{"compound": "Ca-Ag-Zn compound CaAg2Zn", "space_group": "Pnma", "method": "r2SCAN", "energy above hull [meV/atom]": 1, "cohesive energy [eV/atom]": 2.58, "states at Fermi level [per eV per atom]": 0.43, "unenhanced Sommerfeld coefficient [mJ/(mol K²)]": 4.08, "density [g/cm³]": 6.52}
{"compound": "Ca-Pd-Al compound CaPdAl4", "space_group": "Cmcm", "method": "r2SCAN", "energy above hull [meV/atom]": 64, "cohesive energy [eV/atom]": 3.93, "states at Fermi level [per eV per atom]": 0.30, "unenhanced Sommerfeld coefficient [mJ/(mol K²)]": 4.20, "density [g/cm³]": 3.77}
{"compound": "Fe-Pt-Au compound FePtAu2", "space_group": "P4mm", "method": "r2SCAN", "energy above hull [meV/atom]": 87, "cohesive energy [eV/atom]": 4.38, "states at Fermi level [per eV per atom]": 0.53, "unenhanced Sommerfeld coefficient [mJ/(mol K²)]": 5.00, "density [g/cm³]": 16.99, "formation energy with spin-orbit coupling [eV/atom]": -0.081}
{"compound": "barium silver germanide Ba3Ag2Ge3", "space_group": "Cmcm", "method": "r2SCAN", "energy above hull [meV/atom]": 49, "cohesive energy [eV/atom]": 3.45, "states at Fermi level [per eV per atom]": 0.57, "unenhanced Sommerfeld coefficient [mJ/(mol K²)]": 10.80, "density [g/cm³]": 5.89}
{"compound": "cobalt zinc germanide Co4ZnGe2", "space_group": "R-3m", "method": "r2SCAN", "energy above hull [meV/atom]": 177, "cohesive energy [eV/atom]": 3.92, "states at Fermi level [per eV per atom]": 0.43, "unenhanced Sommerfeld coefficient [mJ/(mol K²)]": 7.00, "density [g/cm³]": 8.67}
{"compound": "Sc3In3TiSe8", "space_group": "R-3m", "method": "r²SCAN+rVV10", "energy above hull [meV/atom]": 50, "cohesive energy [eV/atom]": 4.48, "states at Fermi level [per eV per atom]": 0.11, "unenhanced Sommerfeld coefficient [mJ/(mol K²)]": 3.8, "density [g/cm³]": 5.07}
{"compound": "Sc4Cr2Si3C3", "space_group": "C2/c", "method": "r2SCAN", "energy above hull [meV/atom]": 56, "cohesive energy [eV/atom]": 5.53, "states at Fermi level [per eV per atom]": 0.26, "unenhanced Sommerfeld coefficient [mJ/(mol K²)]": 7.4, "density [g/cm³]": 4.01}
{"compound": "Fe-Pd compound FePd5", "space_group": "P-62m", "method": "r2SCAN", "energy above hull [meV/atom]": 28, "cohesive energy [eV/atom]": 4.30, "states at Fermi level [per eV per atom]": 0.64, "unenhanced Sommerfeld coefficient [mJ/(mol K²)]": 9.00, "density [g/cm³]": 11.15}
{"compound": "Nb-Mo-Co compound Nb5Mo4Co", "space_group": "P4/mmm", "method": "r2SCAN", "energy above hull [meV/atom]": 25, "cohesive energy [eV/atom]": 6.05, "states at Fermi level [per eV per atom]": 0.66, "unenhanced Sommerfeld coefficient [mJ/(mol K²)]": 15.6, "density [g/cm³]": 9.24}
{"compound": "Ti4ZnAl11", "space_group": "P4mm", "method": "r2SCAN", "energy above hull [meV/atom]": 15, "cohesive energy [eV/atom]": 4.15, "states at Fermi level [per eV per atom]": 0.30, "unenhanced Sommerfeld coefficient [mJ/(mol K²)]": 11.4, "density [g/cm³]": 3.71}
{"compound": "V6C3N", "space_group": "R3", "method": "r2SCAN", "energy above hull [meV/atom]": 62, "cohesive energy [eV/atom]": 6.28, "states at Fermi level [per eV per atom]": 0.70, "unenhanced Sommerfeld coefficient [mJ/(mol K²)]": 16.6, "density [g/cm³]": 5.88}
{"compound": "Ca-Sc-Pt compound CaSc2Pt2", "space_group": "I4/mmm", "method": "r2SCAN", "energy above hull [meV/atom]": 14, "cohesive energy [eV/atom]": 5.38, "states at Fermi level [per eV per atom]": 0.68, "unenhanced Sommerfeld coefficient [mJ/(mol K²)]": 8.05, "density [g/cm³]": 7.71, "formation energy with spin-orbit coupling [eV/atom]": -1.068}
{"compound": "cobalt gallium germanide CoGaGe", "space_group": "F-43m", "method": "r2SCAN", "energy above hull [meV/atom]": 77, "cohesive energy [eV/atom]": 3.87, "states at Fermi level [per eV per atom]": 0.61, "unenhanced Sommerfeld coefficient [mJ/(mol K²)]": 4.35, "density [g/cm³]": 7.67}
{"compound": "titanium cobalt antimonide Ti4CoSb2", "space_group": "I4/mcm", "method": "r2SCAN", "energy above hull [meV/atom]": 49, "cohesive energy [eV/atom]": 4.58, "states at Fermi level [per eV per atom]": 0.45, "unenhanced Sommerfeld coefficient [mJ/(mol K²)]": 7.49, "density [g/cm³]": 6.36, "formation energy with spin-orbit coupling [eV/atom]": -0.504}
{"compound": "Ni-Au-Ga compound Ni4AuGa3", "space_group": "P4/mmm", "method": "r2SCAN", "energy above hull [meV/atom]": 56, "cohesive energy [eV/atom]": 4.10, "states at Fermi level [per eV per atom]": 0.54, "unenhanced Sommerfeld coefficient [mJ/(mol K²)]": 10.16, "density [g/cm³]": 10.69, "formation energy with spin-orbit coupling [eV/atom]": -0.284}
{"compound": "Ru-Au-Zn compound RuAuZn2", "space_group": "P4/mmm", "method": "r2SCAN", "energy above hull [meV/atom]": 6, "cohesive energy [eV/atom]": 3.33, "states at Fermi level [per eV per atom]": 0.35, "unenhanced Sommerfeld coefficient [mJ/(mol K²)]": 3.28, "density [g/cm³]": 12.47, "formation energy with spin-orbit coupling [eV/atom]": -0.177}